{"formula": "Hf1 Re1 Ta1 W3", "sg": "R3m", "xc": "r²SCAN", "net magnetization [Bohr magnetons per atom]": 0.00}
{"formula": "Cl1 Eu1 H1", "sg": "P4/nmm", "case": "[110] axis strained uniaxially by +0.5%", "xc": "MVS", "net magnetization [Bohr magnetons per atom]": 2.33}
{"formula": "Co2 Se1", "sg": "Cmcm", "case": "fixed Co2Te cell", "xc": "r2SCAN+rVV10", "net magnetization [Bohr magnetons per atom]": 1.08}
{"formula": "Fe1 O11 P3 Si1", "sg": "R-3c", "xc": "r2SCAN+U", "net magnetization [Bohr magnetons per atom]": 0.00}
{"formula": "Ag3 Ge2 P6 Sn3", "sg": "I-43m", "xc": "HSEsol", "net magnetization [Bohr magnetons per atom]": 0.00}
{"formula": "Ga1 Li1 O2", "sg": "I-42d", "xc": "r2SCAN+rVV10", "net magnetization [Bohr magnetons per atom]": 0.00}
{"formula": "Al2 La2 O11 Sr3", "sg": "I4/mmm", "xc": "r²SCAN", "net magnetization [Bohr magnetons per atom]": 0.00}
{"formula": "Fe1 Ge1 Mn2", "sg": "F-43m", "xc": "r²SCAN", "net magnetization [Bohr magnetons per atom]": 0.00}